{"formula": "magnesium aluminum oxide spinel", "sg": "Fd-3m, No. 227", "xc": "a learned potential, quasi-harmonic to first order, on a structure that the potential relaxed and DFT didn't", "orientationally averaged coefficient of linear thermal expansion α at 300 K from a machine-learned interatomic potential [×10⁻⁶ K⁻¹]": 5.3, "average linear CTE (300–1000 K, MLIP) [×10⁻⁶ K⁻¹]": 7.4, "average Grüneisen parameter at 300 K from a machine-learning potential": 1.12, "thermal pressure coefficient at 300 K from a machine-learning potential [MPa/K]": 3.21, "a-axis CTE at 300 K (MLIP) [×10⁻⁶ K⁻¹]": 5.3, "αb (300 K, MLIP) [×10⁻⁶ K⁻¹]": 5.3, "experiment": "linear thermal expansion coefficient 7.6 10⁻⁶/K (spinel), Grüneisen parameter 1.41 (fcc, high-temperature value, thermal expansion), linear thermal expansion coefficient 9 10⁻⁶/K (spinel, mean value)"}